Calculations on monoclinic SnSiSe3 (space group P2_1/c) with r2SCAN+rVV10 yield a Sn 5s orbital occupancy per atom of 1.9, a Sn 5s-band center vs. VBM (occupied states) of -5.36 eV, a Sn 5p orbital occupancy per atom of 1.7, a Si 3p orbital occupancy per atom of 2.3, a Se 4p orbital occupancy per atom of 4.5 and a Se 4p-band center vs. VBM (occupied states) of -2.71 eV. Calculations on monoclinic Ca3TeO6 (calcium orthotellurate) (space group P2_1/c) with r2SCAN meta-GGA yield a tellurium electric field gradient (Vzz) of -1.34 ×10²¹ V/m² and an asymmetry parameter of the electric field gradient at Te of 0.65. Calculations on CuCoP2O7 (space group P1) with r2SCAN+U and HSE06 yield a frequency of the strongest IR mode of 1072 1/cm, a maximum IR mode intensity of 1585 km/mol, a ΣI_IR of 9098 km/mol and a highest polar LO phonon frequency of 1237 1/cm. Calculations on tetragonal Hf2MnRh (space group P4/mmm) with r2SCAN meta-GGA yield a lightness (L*) of 78, a redness (a*) of -3, a CIELAB b* (+ yellow, − blue) of 0.00 and a chroma in the CIE L*a*b* colour space of 3. Calculations on CrPd5Ag2 (space group I4/mmm) with r2SCAN meta-GGA yield a chromium electric field gradient (Vzz) of 1.26 ×10²¹ V/m², an asymmetry parameter of the electric field gradient at Cr of 0.47, a Cr quadrupolar coupling magnitude of 4.55 MHz, a Cr NQR frequency ν_NQR (highest line) of 2.36 MHz, a silver electric field gradient (Vzz) of -1.42 ×10²¹ V/m² and an asymmetry parameter of the electric field gradient at Ag of 0.03. Calculations on monoclinic BaLa2WO7 (space group P2_1/c) with r2SCAN meta-GGA yield an E_form of -3.28 eV atom⁻¹. Calculations on a neodymium-on-barium antisite defect in orthorhombic BaNdGaO4 (space group P2_12_12_1) with HSE06 hybrid DFT (remark: 4f levels left out) yield a (−1/+1) level relative to the valence band maximum of 4.44 eV and a (−1/+1) level's depth below the conduction band minimum of 1.04 eV. Calculations on Sc2RuZn3 (space group R-3m) with r2SCAN meta-GGA yield a shear modulus of elasticity of 56.4 GPa, an elastic modulus (E) of 146 GPa, a negative ratio of transverse to axial strain of 0.30, a calculated density of 6.63 g/cm³, a bulk modulus of 120 GPa and an AU of 0.93. Calculations on ScHfFe4 (space group F-43m) with r2SCAN meta-GGA yield a K0 of 138 GPa. With HSE06 hybrid DFT, we obtain for a random solid solution of GaSbP (P fraction 0.378) (space group F-43m) a computed energy gap including spin-orbit interaction of 0.99 eV and a computed band gap bowing parameter of 2.08 eV. With DFT (PBEsol), we obtain for PtFe15 (space group Pm-3m) (-1% uniaxial strain along [001]) a density of states within about 0.4 eV of the Fermi energy of 0.906 states/eV per atom, a spin polarization P close to the Fermi level of 16.49 %, a highest spin moment of any atom of 2.354 μB, a strain energy Es of 0.720 meV per atom and a uniaxial normal stress (compression negative) of -1.882 GPa. Calculations on monoclinic ordered Ba0.5Sr0.5As2 (space group Pm) (at 300 K) with r2SCAN+rVV10 (remark: metallic, and in good metals electrons carry most of the heat; the lattice part leaves out scattering by electrons, so may be too high) yield a lattice thermal conductivity along the a axis of 2.0 W/(m·K), a κL,b of 4.2 W/(m·K) and a lattice thermal conductivity along the c axis of 1.4 W/(m·K).